Simulation summary

We ran r²SCAN+rVV10 on monoclinic C4H7CdIN2OS2 in #14 and found that its elastic constant (C44) is 7.6 GPa, its elastic constant (C55) is 5.7 GPa, its elastic constant (C66) is 7.2 GPa, its elastic constant (C15) is 0.3 GPa, its elastic constant (C25) is -1.7 GPa and its elastic constant (C35) is -1.4 GPa.
We ran r2SCAN on tetragonal Au2Hf3 in #139 and found that its elastic constant (C11) is 182 GPa, its elastic constant (C12) is 105 GPa, its elastic constant (C13) is 113 GPa, its elastic constant (C33) is 168 GPa, its elastic constant (C44) is 82.8 GPa and its elastic constant (C66) is 78.0 GPa.
When triclinic C2H7CeO8S in #2 is calculated with r²SCAN+rVV10, the elastic constant (C44) is 13.0 GPa, the elastic constant (C55) is 25.0 GPa, the elastic constant (C66) is 19.3 GPa, the elastic constant (C14) is 1.5 GPa, the elastic constant (C15) is 0.9 GPa and the elastic constant (C16) is 0.8 GPa.
We ran r2SCAN on orthorhombic CoP in #62 and found that its elastic constant (C44) is 109 GPa, its elastic constant (C55) is 143 GPa and its elastic constant (C66) is 121 GPa.
We ran r2SCAN on SrYAl3O7 in Cmm2 and found that its elastic constant (C44) is 34.7 GPa, its elastic constant (C55) is 54.8 GPa and its elastic constant (C66) is 61.9 GPa.
We ran r²SCAN+U on triclinic CoF4Rb in #2 and found that its elastic constant (C45) is 0.4 GPa, its elastic constant (C46) is -1.1 GPa and its elastic constant (C56) is -4.4 GPa.
When CoIr3 in Pmm2 is calculated with r2SCAN, the elastic constant (C11) is 604 GPa, the elastic constant (C12) is 188 GPa, the elastic constant (C13) is 197 GPa, the elastic constant (C22) is 605 GPa, the elastic constant (C23) is 207 GPa and the elastic constant (C33) is 537 GPa.
We ran r2SCAN on orthorhombic C2NdNi in #38 and found that its elastic constant (C44) is 126 GPa, its elastic constant (C55) is 93.1 GPa and its elastic constant (C66) is 78.9 GPa.